Computed values

[r²SCAN+rVV10] C28H32N6 (P-1, no. 2): electron density-of-states effective mass = 7.4 mₑ, 300 K effective density of conduction-band states NC = 5.1e+20 per cm³, splitting between the lowest and second-lowest conduction bands = 0.00 eV, hole mass = 39 mₑ, effective hole mass for density of states calculations = 15 mₑ, NV (300 K) = 1.5e+21 per cm³
[r2SCAN meta-GGA] Cs3TlSe2O8 (P-3m1, no. 164): electron density-of-states effective mass = 0.61 mₑ, 300 K effective density of conduction-band states NC = 1.2e+19 per cm³, splitting between the lowest and second-lowest conduction bands = 1.16 eV, hole mass = 2.9 mₑ, effective hole mass for density of states calculations = 4.0 mₑ, NV (300 K) = 2e+20 per cm³